First-principles data

CsTlTeO₃ [P2₁/c]
functional: r2SCAN+rVV10
pressure dependence of the mean index of refraction d⟨n⟩/dP: 57.09 10⁻³ per GPa
maximum acousto-optic figure of merit M2 for longitudinal waves: 162.45 10⁻¹⁵ s³/kg
maximum Brillouin figure of merit n⁷p²/(ρv): 1024.8 10⁻⁹ m² s/kg

RbCl [Pm3̄m]
functional: r²SCAN
pressure dependence of the mean index of refraction d⟨n⟩/dP: 19.42 10⁻³ per GPa
maximum stress-optic constant C: 7.75 per TPa
maximum acousto-optic figure of merit M2 for longitudinal waves: 9.18 10⁻¹⁵ s³/kg
maximum Brillouin figure of merit n⁷p²/(ρv): 120 10⁻⁹ m² s/kg